Computed values

Within r2SCAN+SOC, ordered CdS₀.₂₅Se₀.₇₅ (space group Pmn2₁, No. 31) (remark: doubtful: it includes the strain energy of another functional's geometry) is found to have a formation energy per atom of -0.77 eV/atom.
Within DFT-r2SCAN, gold on the germanium site (Au_{Ge}) (6-fold site) in Al₆Ge₅ (space group R3̄c, No. 167) (on 1 of 20 sublattice sites) (remark: doubtful) is found to have a substitution energy E_sub of -0.16 eV.
Within HSE03, ScPt₂Ga (space group Cmcm, No. 63) is found to have a volume of 16.6 Å^3/atom.
Sr3LaTi4N8 (space group P4mm) was studied in r2SCAN, from the Fermi surface, where its average plasma frequency ω_p equals 2.39 eV.
Within DFT-r2SCAN, Ba₅P (space group C2/m, No. 12) is found to have a formation energy per atom of -0.45 eV/atom.
Within DFT-r2SCAN, ordered Y₄Sn₂.₅Ge₀.₅ (space group I4̄, No. 82) is found to have a plasma frequency ω_p of 0.66 eV, a Fermi-surface rms average of v_F of 2.43 ×10⁵ m/s, a λ × ρ_0 of 371 ×10⁻¹⁶ Ω m², a minimum plasma frequency of 0.65 eV, a ħω_p (max) of 0.66 eV and a ρλ along the most favorable axis of 371 ×10⁻¹⁶ Ω m².
CaRh₂Ge₂ (space group I4/mmm, No. 139) was studied in DFT-r2SCAN, where its Ca RMS displacement per axis at 0 K equals 0.052 Å, its Rh RMS displacement per axis at 0 K equals 0.034 Å and its Ge RMS displacement per axis at 0 K equals 0.038 Å.
Within r2SCAN+rVV10, HfPdAgAl (space group F4̄3m, No. 216) is found to have a formation energy per atom of -0.49 eV/atom.
Ge5SnS5Te (space group P3m1) was studied in SevenNet-l3i5 (machine-learned potential), where its lowest zone-center optical phonon frequency (negative if imaginary) equals 10.95 cm⁻¹.
Within r2SCAN+rVV10, CaBr₂·6H₂O (space group P321, No. 150) is found to have an electric field gradient (EFG) V_zz at calcium nuclei of 0.132 ×10²¹ V/m², an EFG asymmetry parameter η at the Ca site of 0.00, a Ca quadrupolar coupling constant C_Q (absolute value) of 0.130 MHz, a highest ν_NQR(Ca) of 0.028 MHz, an electric field gradient (EFG) V_zz at bromine nuclei of -6.99 ×10²¹ V/m² and an EFG asymmetry parameter η at the Br site of 0.00.
TlRu2O8 (space group C2/m) was studied in DFT-HSE06, where its calculated spin-resolved band gap (one channel) equals 2.62 eV.
Within DFT-r2SCAN, Fe₆₈Nb₁₆Si₁₆ amorphous alloy (remark: a learned potential made the glass; some cells are partly ordered) is found to have a specific mass of 7.40 g cm⁻³.